Computed values

## hexagonal NaO2Ta [No. 194]
r²SCAN results
BTE-calculated LTC along the a axis at 300 K using r2SCAN: 65.13 W/(m·K)
lattice contribution to the thermal conductivity along b at 300 K (Boltzmann transport, r2SCAN meta-GGA): 65.13 W/(m·K)
lattice thermal conductivity κ_L in the c direction at 300 K from the phonon BTE with the r2SCAN functional: 5.60 W/(m·K)
phonon MFP at 50% of cumulative κ_L at 300 K from the Boltzmann transport equation with r2SCAN: 68.9 nm
average LTC at 300 K excluding isotope scattering, from r2SCAN Boltzmann transport calculations: 45.31 W/(m·K)
Γ_4ph/Γ_total of heat-carrying phonons at 300 K (r2SCAN, BTE): 5.0 %

## tetragonal Al2PdRu [No. 123]
LDA results
atomic volume: 13.1 Å³ per atom

## cubic AgGaMgSc [No. 216]
r²SCAN results
Sc 3d PDOS at E_F (states/eV/Sc atom): 0.69
Ag 4d PDOS at E_F (states/eV/Ag atom): 0.040
Ga 4s PDOS at E_F (states/eV/Ga atom): 0.014
Ga 4p PDOS at E_F (states/eV/Ga atom): 0.29

## V2MoCr [F-43m]
HSE06 results
remark: without LO-TO splitting
ω_max(Γ): 327 cm-1

## tetragonal scheelite BiO4V (114) surface
r2SCAN+U results
remark: perhaps lowered by a distortion
E_surf: 0.49 J m⁻²

## tetragonal Si2Ti3 [No. 127]
r²SCAN results
remark: without LO-TO splitting
ω_max(Γ): 460 cm-1

## ZrAl3(001) on an InSb(100) substrate
r2SCAN+rVV10 with HSE06 band edges results
remark: this method failed a lab check: a barrier's change between two metals on one substrate
n-type barrier height: 0.07 eV
p-type barrier height: 0.02 eV

## FrRaNbS4 [P21/m]
r2SCAN+rVV10 results
average QTAIM charge of Fr: 0.85 e
average QTAIM charge of Ra: 1.54 e
average QTAIM charge of Nb: 1.89 e
average QTAIM charge of S: -1.07 e

## RhPb2 on Ge(001)
r²SCAN results
interface energy E_int: 0.18 J m⁻²

## tetragonal BiFeLa2Y [No. 123]
r2SCAN+rVV10 results
density of states at the Fermi level with spin-orbit coupling: 0.68 per eV per atom

## P6422 TaSi2(0001) on P-3m1 Ge2As2Te5(0001)
r2SCAN+rVV10 results
shortest interfacial contact distance: 2.84 Å
interface dipole barrier: -0.09 eV

## monoclinic Al2Cu2Se3Te [No. 5]
r2SCAN + SOC results
carrier concentration n = p in the undoped material at 900 K: 9.5e+15 cm⁻³

## marcasite-type N2Ru
HSEsol results
near-Fermi-level density of states (DOS, window half-width ≈ 0.4 eV): 0.242 states/eV per atom

## monoclinic CaCd5O6 [No. 12]
r²SCAN results
Cd–O nearest-neighbor distance: 2.34 Å
Ca–O nearest-neighbor distance: 2.37 Å

## cubic In7Te [No. 225]
r²SCAN results
DOS at the Fermi level: 0.38 per eV per atom

## hexagonal La2O3 [No. 164], O_i–F_O complex
HSE06 results
remark: the host may rearrange around F_O–O_i(-3)
pairing energy ((F_O–O_i) (q = -3) from F_O (q = -1) + O_i (q = -2), energy cost of separating the pair): 1.07 eV